When NbPdCu [#107] is calculated with DFT (r2SCAN), the plasma frequency is 5.94 eV, the rms Fermi velocity is 5.10 ×10⁵ m/s, the resistivity times mean free path is 7.62 ×10⁻¹⁶ Ω m², the lowest plasma frequency is 5.12 eV, the highest plasma frequency is 6.31 eV and the resistivity times mean free path along best axis is 6.86 ×10⁻¹⁶ Ω m².

We ran DFT (r2SCAN) on La2Ni16Ga [#160] and found that its plasma frequency is 2.50 eV, its rms Fermi velocity is 1.73 ×10⁵ m/s, its resistivity times mean free path is 18.3 ×10⁻¹⁶ Ω m², its lowest plasma frequency is 2.29 eV, its highest plasma frequency is 2.60 eV and its resistivity times mean free path along best axis is 17.4 ×10⁻¹⁶ Ω m².

When Ti3PdAl2 [#65] is calculated with DFT (r2SCAN), the plasma frequency is 3.08 eV, the rms Fermi velocity is 3.42 ×10⁵ m/s, the resistivity times mean free path is 19.9 ×10⁻¹⁶ Ω m², the lowest plasma frequency is 2.72 eV, the highest plasma frequency is 3.48 eV and the resistivity times mean free path along best axis is 14.1 ×10⁻¹⁶ Ω m².

We ran DFT (r2SCAN) on Ti4TaIr5 [P4/mmm] and found that its plasma frequency is 5.02 eV, its rms Fermi velocity is 4.32 ×10⁵ m/s, its resistivity times mean free path is 9.60 ×10⁻¹⁶ Ω m², its lowest plasma frequency is 4.53 eV, its highest plasma frequency is 5.24 eV and its resistivity times mean free path along best axis is 8.50 ×10⁻¹⁶ Ω m².

We ran DFT (r2SCAN) on RhPt5In2 [#55] and found that its plasma frequency is 4.48 eV, its rms Fermi velocity is 3.79 ×10⁵ m/s, its resistivity times mean free path is 10.4 ×10⁻¹⁶ Ω m², its lowest plasma frequency is 4.33 eV, its highest plasma frequency is 4.57 eV and its resistivity times mean free path along best axis is 10.0 ×10⁻¹⁶ Ω m².

We ran r²SCAN+U+rVV10 on KAgCrBr6 [#149] and found that its plasma frequency is 0.55 eV, its rms Fermi velocity is 0.63 ×10⁵ m/s, its resistivity times mean free path is 111 ×10⁻¹⁶ Ω m², its lowest plasma frequency is 0.50 eV, its highest plasma frequency is 0.58 eV and its resistivity times mean free path along best axis is 110 ×10⁻¹⁶ Ω m².

We ran r²SCAN+rVV10 on Ba8Rh2Pt [#12] and found that its plasma frequency is 1.88 eV, its rms Fermi velocity is 2.99 ×10⁵ m/s, its resistivity times mean free path is 43.7 ×10⁻¹⁶ Ω m², its lowest plasma frequency is 1.69 eV, its highest plasma frequency is 2.10 eV and its resistivity times mean free path along best axis is 36.2 ×10⁻¹⁶ Ω m².

We ran DFT (r2SCAN) on Sr2IrZn2 [C2/m] and found that its plasma frequency is 2.86 eV, its rms Fermi velocity is 4.22 ×10⁵ m/s, its resistivity times mean free path is 28.0 ×10⁻¹⁶ Ω m², its lowest plasma frequency is 2.21 eV, its highest plasma frequency is 3.20 eV and its resistivity times mean free path along best axis is 21.3 ×10⁻¹⁶ Ω m².

We ran DFT (r2SCAN) on Sr2Cu3Ga5 [#115] and found that its plasma frequency is 4.90 eV, its rms Fermi velocity is 7.25 ×10⁵ m/s, its resistivity times mean free path is 16.0 ×10⁻¹⁶ Ω m², its lowest plasma frequency is 2.37 eV, its highest plasma frequency is 5.76 eV and its resistivity times mean free path along best axis is 11.8 ×10⁻¹⁶ Ω m².

We ran DFT (r2SCAN) on BaAg [#62] and found that its plasma frequency is 2.53 eV, its rms Fermi velocity is 3.66 ×10⁵ m/s, its resistivity times mean free path is 29.9 ×10⁻¹⁶ Ω m², its lowest plasma frequency is 2.34 eV, its highest plasma frequency is 2.77 eV and its resistivity times mean free path along best axis is 26.0 ×10⁻¹⁶ Ω m².

We ran DFT (r2SCAN) on Mn3GaN [#221] and found that its plasma frequency is 4.47 eV, its rms Fermi velocity is 4.29 ×10⁵ m/s, its resistivity times mean free path is 11.4 ×10⁻¹⁶ Ω m² and its spin polarisation of current is 16 %.

We ran DFT (r2SCAN) on Mn2Ni5As3 [#36] and found that its plasma frequency is 2.71 eV, its rms Fermi velocity is 2.67 ×10⁵ m/s, its resistivity times mean free path is 20.2 ×10⁻¹⁶ Ω m², its lowest plasma frequency is 1.88 eV, its highest plasma frequency is 3.36 eV and its resistivity times mean free path along best axis is 13.2 ×10⁻¹⁶ Ω m².